EuGa<sub>2</sub>Te<sub>4</sub> in Cccm, no. 66, 151Eu Mössbauer parameters / r2SCAN+rVV10 / chemical isomer shift of europium with respect to EuF<sub>3</sub> -12.8 mm/s / Eu quadrupole coupling constant 5.19 mm/s / Eu-site V<sub>zz</sub> 4.13 ×10²¹ V/m² / electric field gradient asymmetry η at the europium nucleus 0.72
Eu<sub>2</sub>V<sub>2</sub>O<sub>7</sub> in C2/m, no. 12, 151Eu Mössbauer parameters / r2SCAN meta-GGA / chemical isomer shift of europium with respect to EuF<sub>3</sub> -8.4 mm/s